La₂ThO₄Se (space group #123) was studied in r2SCAN, where its unit cell volume equals 146.8 Å³ and its number of atoms in the cell equals 8. Ir₃Ni (space group #139) was studied in r2SCAN, where its unit cell volume equals 107.0 Å³ and its number of atoms in the cell equals 8. SrRu₂Ge₂ (space group #139) was studied in r2SCAN, where its unit cell volume equals 193.0 Å³ and its number of formula units Z equals 2. Sr₂PdCd (space group #123) was studied in SCAN, where its unit cell volume (Z = 1) equals 113.7 Å³. MoReS₄ (space group #164) was studied in PBE+D3(BJ), where its unit cell volume equals 204.3 Å³, its number of atoms in the cell equals 12 and its volume per atom equals 17.02 Å³. Within r2SCAN+D4, C₆H₅BrN₂ (space group #2) is found to have a unit cell volume (28 atoms) of 343.5 Å³. tellurium dioxide (space group #43) was studied in r2SCAN (remark: doubtful: it relaxed to a cell whose proportions differ from the given one's by over 8%), where its unit cell volume equals 380.1 Å³, its number of atoms in the cell equals 24 and its volume per atom equals 15.84 Å³. Cd₃Sb₂I₆ (space group #164) was studied in r2SCAN+rVV10, where its unit cell volume equals 394.0 Å³ and its number of formula units Z equals 1. Within r2SCAN, CdInSnS₄ (space group #74) is found to have a unit cell volume (28 atoms) of 670.0 Å³. zinc pyrovanadate (space group #14) was studied in r2SCAN, where its unit cell volume (22 atoms) equals 280.3 Å³. CsCrP₂O₇ (space group #14) was studied in r2SCAN+U, where its unit cell volume (Z = 4) equals 613.8 Å³. Ca₂ZrTiO₆ (space group #123) was studied in PBEsol, where its unit cell volume equals 126.3 Å³ and its number of formula units Z equals 1. Sr₄SbNBr₂ (space group #11) was studied in HSE06, where its unit cell volume (16 atoms) equals 508.6 Å³. Within SevenNet-l3i5 (machine-learned potential), TiAl2GaO6 (space group R3) is found to have a unit cell volume (hexagonal axes, 30 atoms) of 288.3 Å³ and a volume per atom of 9.608 Å³. In₃GaTe₄ (space group #121) was studied in r2SCAN, where its unit cell volume equals 514.9 Å³ and its number of formula units Z equals 2. Within r2SCAN, Ca₂AgN (space group #63) is found to have a unit cell volume of 322.7 Å³ and a number of atoms in the cell of 16.